Computed values

We ran r2SCAN on Cu3PSe4 in Pmn21 and found that its rms displacement at 298 K (Cu, a) is 0.132 Å, its rms displacement at 298 K (Cu, b) is 0.128 Å, its rms displacement at 298 K (Cu, c) is 0.121 Å, its rms displacement at 298 K (P, a) is 0.090 Å, its rms displacement at 298 K (P, b) is 0.088 Å and its rms displacement at 298 K (P, c) is 0.084 Å.

When La2AlSn in P21/m is calculated with r2SCAN, the nearest neighbours (Al–Sn) is 2.80 Å and the nearest neighbours (La–Al) is 3.31 Å.

When Rh3Pt2B2 in C2/m is calculated with r2SCAN, the site moments (Pt) is 0.04 μB.

We ran r2SCAN+rVV10 on MgMn3Se4 in Pmn21 and found that its mean on site force constant (Mg) is 96 N/m, its mean on site force constant (Mn) is 103 N/m and its mean on site force constant (Se) is 117 N/m.

We ran r2SCAN+U on NiSb2F8 in C2/c and found that its bulk over shear modulus is 1.84, its longitudinal sound speed is 2.63 km/s, its transverse sound speed is 1.47 km/s, its mean sound speed is 1.64 km/s, its Debye temperature is 189 K and its minimum lattice thermal conductivity is 0.47 W/(m K).

When NbRhAs2 in Pnma is calculated with r2SCAN, the mean Bader charge (Nb) is 1.27 e, the mean Bader charge (Rh) is -0.28 e and the mean Bader charge (As) is -0.50 e.

We ran r2SCAN+rVV10 on C14H14Br2NbO4 in C2/c and found that its mean electron effective mass is 24.00 m_e.

We ran r2SCAN+rVV10 with HSE06 band edges on the InGaP2(112) [zincblende (110)]/La2Si2O7(011) heterojunction and found that its valence offset (film less substrate) is 1.90 eV and its conduction offset (film less substrate) is -3.27 eV.